First-principles data

We ran DFT-PBE on CaSb2O6 in Fm-3m and found that its unit-cell volume (36 atoms) is 483.9 Å³.
We ran DFT-PBEsol on Ba2Cd2AsSbF2 in P4mm and found that its unit cell volume (Z = 1) is 190.2 Å³.
We ran DFT-PBEsol on BePbSn2As4 in I-4 and found that its conventional cell volume is 431.2 Å³, its number of atoms in the cell is 16 and its volume per atom is 26.95 Å³.
We ran SevenNet-l3i5 (machine-learned potential) on AgRu3Si2 in P6/mmm and found that its unit cell volume (Z = 1) is 95.14 Å³ and its volume per atom is 15.86 Å³.
When Hf2Mn in I4/mmm is calculated with DFT-PBEsol, the conventional cell volume (Z = 2) is 103.2 Å³.
When KBiS2 in P-3m1 is calculated with DFT (r2SCAN), the cell volume V is 110.3 Å³ and the number of atoms in the cell is 4.
We ran DFT (r2SCAN) on Pb2SiN4 in Fd-3m and found that its unit-cell volume is 713.4 Å³, its number of atoms in the cell is 56 and its volume per atom is 12.74 Å³.
When CaAg2GeBr6 in C2/c is calculated with r2SCAN+rVV10, the unit cell volume is 1167 Å³, the number of atoms in the cell is 40 and the volume per atom is 29.18 Å³.
We ran MACE-MPA-0 (machine-learned potential) on BaCa3Zn2N2Sb2 in Pm and found that its cell volume is 237.6 Å³ and its number of formula units Z is 1.
We ran DFT-PBEsol on CdGa4As4S in R3m and found that its volume of the conventional unit cell (hexagonal axes, 30 atoms) is 690.8 Å³ and its volume per atom is 23.03 Å³.
We ran MACE-MPA-0 (machine-learned potential) on ZnAs4 in P21/c and found that its unit-cell volume is 223.7 Å³, its number of atoms in the cell is 10 and its volume per atom is 22.37 Å³.
When MnTi3Sb2(PO4)6 in P1 is calculated with r2SCAN+U, the unit-cell volume is 487.4 Å³ and the number of atoms in the cell is 36.
We ran DFT (r2SCAN) on Zn5OS4 in P1 and found that its unit cell volume is 726.4 Å³ and its number of atoms in the cell is 40.
We ran DFT-PBE on ordered Ca0.5Sr0.5Ti0.5Zr0.5O3 in F-43m and found that its volume of the unit cell is 523.2 Å³, its number of atoms in the cell is 40 and its volume per atom is 13.08 Å³.
When ZnSeO3 in Pbca is calculated with vdW-DF3-opt2, the cell volume is 535.6 Å³ and the number of formula units Z is 8.
When BeCN2 in I-4m2 is calculated with DFT-PBEsol, the volume of the unit cell is 75.31 Å³ and the number of atoms in the cell is 8.